{"formula": "2H-SnS2", "sg": "P-3m1", "case": "+1.2% shear strain between [1-100] and [11-20]", "xc": "GLLB-SC", "remark": "doubtful", "average electron effective mass [m0]": 0.49}
{"formula": "Li6Hf2O7", "sg": "C2/c", "xc": "r2SCAN", "average electron effective mass [m0]": 0.93}
{"formula": "CaTiN2O8", "sg": "C2/m, no. 12", "xc": "r2SCAN", "remark": "doubtful", "average electron effective mass [m0]": 1.76}
{"formula": "Fe2CrO4", "sg": "P41, no. 76", "xc": "r²SCAN+U", "average electron effective mass [m0]": 17.00}
{"formula": "C6H2B2Cl2S4", "sg": "P-1, no. 2", "xc": "r²SCAN+D3(BJ)", "remark": "doubtful", "average electron effective mass [m0]": 1.89}
{"formula": "C10H13NO3", "sg": "P-1, no. 2", "xc": "r²SCAN+rVV10", "average electron effective mass [m0]": 4.30}
{"formula": "CsCuSe", "sg": "P63/mmc, no. 194", "case": "on the lattice of TlCuSe", "xc": "PBEsol", "average electron effective mass [m0]": 0.34}
{"formula": "Tl3Sc3US8", "sg": "R-3m, no. 166", "xc": "r²SCAN+rVV10", "average electron effective mass [m0]": 7.60}
{"formula": "Hf2ON2", "sg": "P1, no. 1", "xc": "r2SCAN", "average electron effective mass [m0]": 0.65}
{"formula": "SrSnO3", "sg": "Imma, no. 74", "xc": "GLLB-SC", "average electron effective mass [m0]": 0.34}
{"formula": "NaBaOH", "sg": "P4/nmm, no. 129", "xc": "PBEsol", "average electron effective mass [m0]": 0.52}
{"formula": "Sr2AlBiO6", "sg": "I4/m, no. 87", "xc": "HLE16", "average electron effective mass [m0]": 0.47}
{"formula": "FeC6H2O4N2·2H2O", "sg": "P-1, no. 2", "xc": "r²SCAN+rVV10", "average electron effective mass [m0]": 0.98}
{"formula": "LaRhO3", "sg": "Cmcm, no. 63", "xc": "r2SCAN", "average electron effective mass [m0]": 1.80}
{"formula": "C4H4Br2", "sg": "P-1", "xc": "HSE06+D3", "average electron effective mass [m0]": 1.40}
{"formula": "KNaOsO4", "sg": "I-4, no. 82", "xc": "r2SCAN", "average electron effective mass [m0]": 3.40}